Computed values

Cu2MgMn3O8 (space group P4_332) by r2SCAN+U → cell volume V (56 atoms) 570.1 Å³
Li2CdSb (space group Fm-3m) by r2SCAN → volume of the unit cell (Z = 4) 309.8 Å³
Ir2Ni10CuAu3 (space group Pmmm) by SevenNet-l3i5 (machine-learned potential) → unit-cell volume (16 atoms) 204.1 Å³
La3Ge5 (space group R32) by r2SCAN → volume of the conventional unit cell (hexagonal axes, Z = 3) 596.9 Å³
Mn3Cr5Fe3Si5 (space group R3m) by MACE-MPA-0 (machine-learned potential) → unit cell volume (hexagonal axes) 539.7 Å³, number of atoms in the cell 48
CeMnFeB6 (space group Pmmm) by r2SCAN → unit cell volume 164.3 Å³, number of atoms in the cell 18, volume per atom 9.130 Å³
Cu2AlBSe4 (space group I-4) by r2SCAN+SOC → cell volume 307.3 Å³, number of formula units Z 2
Ca2IrBiN (space group P4/mmm) by r2SCAN → unit cell volume (Z = 1) 109.4 Å³
TaRu3 (space group I4/mmm) by PBEsol → unit cell volume (8 atoms) 114.9 Å³
RbNbO3 (space group R3m) by r2SCAN → unit cell volume (hexagonal axes, Z = 3) 205.8 Å³
Ca2CoO2Br2 (space group Cmce) by r2SCAN+U+rVV10 → cell volume V 510.7 Å³, number of formula units Z 4
PbNiO3 (space group R3c) by r2SCAN → unit cell volume (hexagonal axes, Z = 6) 350.7 Å³